When Ca4Fe3MnO10 (space group P21/c, no. 14) is calculated with r2SCAN+U (remark: without scattering by spins), the a-axis lattice thermal conductivity κ_lat at 300 K (r2SCAN+U, phonon BTE) is 4.03 W/mK, the lattice thermal conductivity along the b axis at 300 K (BTE, r2SCAN+U) is 3.61 W/mK, the κ_ph ∥ c (300 K, BTE, r2SCAN with Hubbard U) is 4.14 W/mK, the phonon thermal conductivity κ_ph in the direction where it is highest, from the Boltzmann equation with r2SCAN+U at 300 K is 4.20 W/mK and the κ_l,avg (300 K, isotopically pure, BTE, r²SCAN+U) is 3.95 W/mK.
When Cr5Li4O16Ti3 (space group Cm, no. 8) is calculated with r2SCAN+U (remark: without scattering by spins), the a-axis lattice thermal conductivity κ_lat at 300 K (r2SCAN+U, phonon BTE) is 4.45 W/mK, the lattice thermal conductivity along the b axis at 300 K (BTE, r2SCAN+U) is 4.90 W/mK, the κ_ph ∥ c (300 K, BTE, r2SCAN with Hubbard U) is 5.08 W/mK, the phonon thermal conductivity κ_ph in the direction where it is highest, from the Boltzmann equation with r2SCAN+U at 300 K is 5.09 W/mK and the κ_l,avg (300 K, isotopically pure, BTE, r²SCAN+U) is 4.83 W/mK.